Compound & Symmetry & experimental value & Functional & Remark & Result \\
\hline
Al4PSb3 & R3m, No. 160 & - & DFT-PBEsol & without LO-TO splitting & highest phonon wavenumber at q = 0 (without LO–TO splitting) 414 cm⁻¹ \\
GaSiAsS & P-6m2 & - & r2SCAN+rVV10 & - & conduction-band effective mass 0.45 m0 \\
Ba3(BO3)2 (barium orthoborate) & R-3c, No. 167 & - & DFT-r2SCAN & - & density 4.98 g/cm^3; energy relative to competing phases 7 meV/atom; cohesion energy 6.25 eV atom⁻¹ \\
Hf2TaN3 & R3m, No. 160 & - & DFT-r2SCAN & - & enthalpy of formation -1.66 eV atom⁻¹ \\
Li3H2F & P-3m1, No. 164 & - & a symmetry test for piezoelectricity & - & magnitude of d33 along [001] 0.0 pC/N; maximum electromechanical coupling coefficient k_t² 0.0 %; d33,max 0.0 pC/N; e33,max 0.00 C m⁻²; highest e31,f of a substrate-clamped film 0.00 C m⁻²; g33,max 0 mV m/N \\
Al4PN3 & R3m & - & DFT-PBEsol & without LO-TO splitting & highest phonon wavenumber at q = 0 (without LO–TO splitting) 728 cm⁻¹ \\
chrysoberyl (beryllium aluminate) & - & band gap 9.0 eV (approximate value), density 3.76 g/cm³ & PBE0 & - & calculated min. direct gap 9.13 eV; density 3.72 g/cm^3; energy relative to competing phases -16 meV/atom \\
Zr2Nb3Al & R-3m, No. 166 & - & DFT-PBEsol & - & enthalpy of formation -0.13 eV atom⁻¹ \\